Computed values

Q: What does DFT (r2SCAN) give for Ti2As3S (space group P4mm)?
A: The density is 5.823 g/cm³, the mean distance to the nearest neighbour is 2.620 Å, the lattice constant a is 3.641 Å, the lattice constant c is 7.585 Å and the mean distance from the Ti site to its 9 nearest neighbours is 2.716 Å.

Task: estimate the r2SCAN+rVV10 result for C8H22N8NiO10 (space group P-1, No. 2).
Answer: elastic constant (C44) 7.7 GPa, elastic constant (C55) 17.5 GPa, elastic constant (C66) 18.1 GPa, elastic constant (C14) -1.4 GPa, elastic constant (C15) -9.0 GPa and elastic constant (C16) -12.3 GPa

Task: estimate the PET-MAD-S 1.6 (machine-learned potential) result for K3Ca2F7 (space group I4/mmm).
Answer: bulk modulus 47 GPa

Q: What does r2SCAN with spin–orbit coupling give for electrons in Mg(NO3)2 (space group Pa-3) (remark: The electrons are so heavy that they may hop rather than move in bands, which the calculation assumes)?
A: The Seebeck coefficient at 300 K (doping 1e+18 per cm³) is -853 μV/K, the Seebeck coefficient at 300 K (doping 1e+19 per cm³) is -654 μV/K, the Seebeck coefficient at 300 K (doping 1e+20 per cm³) is -456 μV/K and the Seebeck coefficient at 300 K (doping 1e+21 per cm³) is -254 μV/K.

Q: What does DFT (r2SCAN) give for YAu7Al5 (space group Imm2, No. 44)?
A: The shear modulus is 39.8 GPa, the Young's modulus is 107 GPa, the Poisson ratio is 0.34, the density is 11.7 g/cm³, the hydrostatic bulk modulus is 111 GPa and the universal anisotropy index is 0.57.

Q: What does DFT (r2SCAN) give for Ca3Zn2Si4 (space group C2/m, No. 12)?
A: The mean interband ε2 from 800 to 2500 nm is 16.

Task: estimate the hybrid DFT (HSE06) result for NaCo2AlF8 (space group P2/m, No. 10).
Answer: sizes of the largest moments within atomic spheres (Co) 2.65 μB

Q: What does DFT (r2SCAN) give for Y2Pt4Al3Ge (space group P-4m2, No. 115)?
A: The absorption of a small sphere in water (400 to 700 nm) is 22 μm²/μm³ and the absorption of a small sphere in water (700 to 1350 nm) is 5.3 μm²/μm³.

Task: estimate the DFT (r2SCAN) result for the (001) surface of Au2Ga3Al (space group P4/mmm, No. 123).
Answer: surface energy 0.88 J/m2

Q: What does DFT (r2SCAN) give for Bi4Nb2O11 (space group P-1, No. 2)?
A: The shear modulus is 41.8 GPa, the Young's modulus is 106 GPa, the Poisson ratio is 0.27, the density is 8.02 g/cm³, the hydrostatic bulk modulus is 71.5 GPa and the universal anisotropy index is 1.0.

Q: What does PBEsol+DMFT give for RuF2I2 (space group Cmmm, No. 65) (remark: not the ground state)?
A: The largest lasting moment of a d shell in the paramagnet is 0.711 μB, the largest instantaneous moment of a d shell is 1.602 μB and the mass enhancement of the quasiparticles is 1.726.

Task: estimate the DFT (PBEsol) result for AgInSn5 (space group P4/mmm).
Answer: calculated band gap 0.00 eV

Q: What does hybrid DFT (HSE06) give for a scandium–fluorine defect pair (Sc_Hf–F_O) in monoclinic HfO2?
A: The binding energy (positive if they attract) (F_O(+1) + Sc_Hf(0) → F_O–Sc_Hf(+1)) is 0.20 eV, the binding energy (positive if they attract) (F_O(+1) + Sc_Hf(-1) → F_O–Sc_Hf(0)) is 0.54 eV and the binding energy (positive if they attract) (F_O(0) + Sc_Hf(-1) → F_O–Sc_Hf(-1)) is 0.40 eV.

Q: What does HSE06 with spin–orbit coupling give for GaAs/In0.0625Al0.9375As0.9375P0.0625 on GaAs(001)?
A: The electron barrier from the first layer into the second is 0.101 eV, the hole barrier from the first layer into the second is 0.527 eV, the calculated first layer's gap is 1.304 eV and the calculated second layer's gap is 1.932 eV.

Task: estimate the hybrid DFT (HSE06) result for Sr2LiCuP2 (space group Pmm2, No. 25) (superlattice period 1 + 1).
Answer: electron effective mass 0.63 m_e

Task: estimate the DFT (r2SCAN) result for Y3NbAl8 (space group R3m).
Answer: mean Bader basin volume (Y) 16.4 Å³, mean Bader basin volume (Nb) 21.8 Å³ and mean Bader basin volume (Al) 19.6 Å³